Computed values

[r2SCAN meta-GGA] Y2Pd4Al5 [Fmmm]: minimum palladium–aluminum bond distance d_min = 2.50 angstrom, minimum yttrium–palladium bond distance d_min = 3.08 angstrom
[HSE06+SOC] HfZr₃O₈ [I-42m, tetragonal], hole-type charge carriers: maximum power factor divided by relaxation time at 300 K = 51 ×10¹⁰ W/(m K² s), maximum power factor divided by relaxation time at 600 K = 87 ×10¹⁰ W/(m K² s), maximum power factor divided by relaxation time at 900 K = 100 ×10¹⁰ W/(m K² s)
[r2SCAN meta-GGA] La₆PaO₁₂ [R-3, rhombohedral]: theoretical band gap = 0.00 eV
[r²SCAN+SOC] Ra₂CrF₆ [Cmce, orthorhombic]: magnetocrystalline anisotropy constant = 0.22 MJ/m³, MCA energy = 0.21 meV per magnetic atom, anisotropy field = 1.8 T, κ (magnetic hardness) = 1.70, theoretical maximum energy product = 19 kJ/m³, spin magnetization μ₀M = 0.31 T